First-principles data

compound, space group, system, theory, remark, result
LiAg2PS4, "I-42m, #121", "F_S defect, in the growth regime where the defect forms most readily", r²SCAN with HSE06 band edges, -, ΔE_f(q = +1) with the Fermi energy at the VBM 0.68 eV; ΔE_f(q = 0) with the Fermi energy at the VBM 2.23 eV; ΔE_f(q = -1) with the Fermi energy at the VBM 3.20 eV
MgCd3S4, "P-43m, #215", "Mg_Cd defect, in the growth regime where the defect forms most readily", r²SCAN+rVV10 with HSE06 band edges, -, ΔE_f(q = +2) with the Fermi energy at the VBM 0.67 eV; ΔE_f(q = 0) with the Fermi energy at the VBM 0.07 eV
CaY2S4, "Pnma, #62", "V_S defect, 4c position, (x, y, z) = (0.03, 0.25, 0.88), growth chemical potentials minimizing the defect's E_form", r²SCAN with HSE06 band edges, further charges may be stable, ΔE_f(q = +2) with the Fermi energy at the VBM -2.25 eV
kyawthuite (BiSbO4), "C2/c, #15", "Cr_Sb defect, in the growth regime where the defect forms most readily", r²SCAN with HSE06 band edges, -, ΔE_f(q = +2) with the Fermi energy at the VBM -0.40 eV; ΔE_f(q = +1) with the Fermi energy at the VBM 0.45 eV; ΔE_f(q = 0) with the Fermi energy at the VBM 1.86 eV; ΔE_f(q = -1) with the Fermi energy at the VBM 3.64 eV; ΔE_f(q = -2) with the Fermi energy at the VBM 6.03 eV
Bi4In2S9, "P-3c1, #165", "V_In defect, in the growth regime where the defect forms most readily", r²SCAN+rVV10 with HSE06 band edges, -, ΔE_f(q = +3) with the Fermi energy at the VBM -0.14 eV; ΔE_f(q = +2) with the Fermi energy at the VBM 0.35 eV; ΔE_f(q = +1) with the Fermi energy at the VBM 0.59 eV; ΔE_f(q = -1) with the Fermi energy at the VBM 1.80 eV; ΔE_f(q = -3) with the Fermi energy at the VBM 2.50 eV
BaZnSnS4, "Fdd2, #43", "Sb_Sn defect, 16b site (0.11, 0.38, 0.75), under growth conditions most favorable to the defect", r²SCAN+rVV10 with HSE06 band edges, -, ΔE_f(q = +1) with the Fermi energy at the VBM -0.86 eV; ΔE_f(q = 0) with the Fermi energy at the VBM 0.95 eV; ΔE_f(q = -1) with the Fermi energy at the VBM 3.09 eV
Sr3ScP3, "P21/c, #14", "V_Sc defect, in the growth regime where the defect forms most readily", r²SCAN+rVV10 with HSE06 band edges, -, ΔE_f(q = -3) with the Fermi energy at the VBM 7.05 eV
C21H14BrClN2, "P-1, #2", "O_Cl defect, in equilibrium with the competing phases the host would decompose into", r²SCAN+rVV10 with HSE06 band edges, -, ΔE_f(q = +1) with the Fermi energy at the VBM 1.15 eV; ΔE_f(q = 0) with the Fermi energy at the VBM 0.58 eV; ΔE_f(q = -1) with the Fermi energy at the VBM 2.78 eV
chalcopyrite MgSiP2, "I-42d, #122", "Al_Si defect, in the growth regime where the defect forms most readily", r²SCAN with HSE06 band edges, further charges may be stable, ΔE_f(q = +1) with the Fermi energy at the VBM 1.78 eV; ΔE_f(q = 0) with the Fermi energy at the VBM 1.51 eV; ΔE_f(q = -1) with the Fermi energy at the VBM 1.75 eV
SiP2O7, "P63/m, #176", "C_O defect, 12i, frac. coords. 0.06 0.33 0.09, growth conditions minimizing the defect's E_form", r²SCAN with HSE06 band edges, -, ΔE_f(q = -1) with the Fermi energy at the VBM 9.31 eV; ΔE_f(q = -2) with the Fermi energy at the VBM 13.69 eV
Sc2Te3, "Fddd, #70", "Zn_Sc defect, Wyckoff site 16g, x = 0.12, y = 0.12, z = 0.04, growth conditions minimizing the defect's E_form", r²SCAN+rVV10 with HSE06 band edges, -, ΔE_f(q = 0) with the Fermi energy at the VBM 1.05 eV; ΔE_f(q = -1) with the Fermi energy at the VBM 1.06 eV
wurtz-kesterite Ag2CdSnS4, -, "N_S defect, 2a (0.86, 0.18, 0.5), allowed μ_i giving the lowest defect ΔH_f", r²SCAN+rVV10 with HSE06 band edges, -, ΔE_f(q = +1) with the Fermi energy at the VBM 4.42 eV; ΔE_f(q = 0) with the Fermi energy at the VBM 3.60 eV; ΔE_f(q = -1) with the Fermi energy at the VBM 4.46 eV
CaGa2Se4, "Fddd, #70", "substitutional vanadium on the Ga site, Wyck. 32h, x/a = 0.08, y/b = 0.3, z/c = 0.25, allowed chemical potentials that minimize the defect's E_f", r²SCAN with HSE06 band edges, -, ΔE_f(q = +2) with the Fermi energy at the VBM -0.13 eV; ΔE_f(q = +1) with the Fermi energy at the VBM 0.06 eV; ΔE_f(q = 0) with the Fermi energy at the VBM 0.79 eV; ΔE_f(q = -1) with the Fermi energy at the VBM 2.89 eV; ΔE_f(q = -2) with the Fermi energy at the VBM 6.17 eV
Cd2SnSiP4, I-4, "Sb on Sn's site, in the growth that favours it most", r²SCAN with HSE06 band edges, -, ΔE_f(q = +1) with the Fermi energy at the VBM 0.04 eV; ΔE_f(q = 0) with the Fermi energy at the VBM 1.45 eV; ΔE_f(q = -1) with the Fermi energy at the VBM 3.17 eV
BaBPO5, P3221, "F on O's site, site 6c at 0.14 0.57 0.7, in the growth that favours it most", r²SCAN with HSE06 band edges, further charges may be stable, ΔE_f(q = +1) with the Fermi energy at the VBM -2.34 eV; ΔE_f(q = 0) with the Fermi energy at the VBM 2.60 eV; ΔE_f(q = -1) with the Fermi energy at the VBM 6.23 eV
Ag2Ti4O9, C2/m, "F on O's site, site 4i at 0.48 0 0.14, in equilibrium with the phases into which the crystal would decompose", r²SCAN with HSE06 band edges, further charges may be stable, ΔE_f(q = +1) with the Fermi energy at the VBM -0.73 eV; ΔE_f(q = 0) with the Fermi energy at the VBM 1.87 eV
half-Heusler YNiSb, -, "V_Sb defect, in the growth regime where the defect forms most readily", r²SCAN with HSE06 band edges, -, ΔE_f(q = +2) with the Fermi energy at the VBM 3.26 eV; ΔE_f(q = +1) with the Fermi energy at the VBM 2.73 eV; ΔE_f(q = 0) with the Fermi energy at the VBM 2.94 eV
YCuOSe, "P4/nmm, #129", "V_O defect, in the growth regime where the defect forms most readily", r²SCAN with HSE06 band edges, further charges may be stable, ΔE_f(q = +2) with the Fermi energy at the VBM 0.36 eV; ΔE_f(q = +1) with the Fermi energy at the VBM 1.32 eV; ΔE_f(q = 0) with the Fermi energy at the VBM 3.03 eV
rutile HfO2, -, "Hf_i defect, in the growth regime where the defect forms most readily", r²SCAN with HSE06 band edges, further charges may be stable, ΔE_f(q = +4) with the Fermi energy at the VBM -12.37 eV; ΔE_f(q = +3) with the Fermi energy at the VBM -8.56 eV; ΔE_f(q = +2) with the Fermi energy at the VBM -4.64 eV; ΔE_f(q = 0) with the Fermi energy at the VBM 4.66 eV; ΔE_f(q = -1) with the Fermi energy at the VBM 9.81 eV
Rb2Li2SiO4, "P-1, #2", "Ce_Li defect, 2i, frac. coords. 0.2 0.59 0.42, growth conditions minimizing the defect's E_form", r²SCAN with HSE06 band edges, -, ΔE_f(q = +3) with the Fermi energy at the VBM -4.23 eV; ΔE_f(q = +2) with the Fermi energy at the VBM -3.57 eV; ΔE_f(q = +1) with the Fermi energy at the VBM 0.49 eV; ΔE_f(q = 0) with the Fermi energy at the VBM 5.52 eV; ΔE_f(q = -1) with the Fermi energy at the VBM 11.38 eV
CdSiAsP, "I212121, #24", "Ce_Cd defect, in the growth regime where the defect forms most readily", r²SCAN with HSE06 band edges, -, ΔE_f(q = +2) with the Fermi energy at the VBM 1.13 eV; ΔE_f(q = +1) with the Fermi energy at the VBM 1.06 eV
ZnSeO3, "Pnma, #62", "S_O defect, Wyckoff position 8d at (0.19, 0.08, 0.37), chemical potential limit that minimizes the defect formation energy", r²SCAN with HSE06 band edges, further charges may be stable, ΔE_f(q = -2) with the Fermi energy at the VBM 12.27 eV; ΔE_f(q = -3) with the Fermi energy at the VBM 16.04 eV; ΔE_f(q = -4) with the Fermi energy at the VBM 19.69 eV
KLaS2, "R-3m, #166", "La_K defect, in the growth regime where the defect forms most readily", r²SCAN+rVV10 with HSE06 band edges, further charges may be stable, ΔE_f(q = +2) with the Fermi energy at the VBM -5.08 eV; ΔE_f(q = +1) with the Fermi energy at the VBM -2.01 eV; ΔE_f(q = 0) with the Fermi energy at the VBM 1.33 eV
CsSm(CO3)2, "C2/c, #15", "Sm_i defect, in the growth regime where the defect forms most readily", r²SCAN with HSE06 band edges, further charges may be stable, ΔE_f(q = +3) with the Fermi energy at the VBM -4.11 eV; ΔE_f(q = +2) with the Fermi energy at the VBM -0.62 eV; ΔE_f(q = +1) with the Fermi energy at the VBM 2.83 eV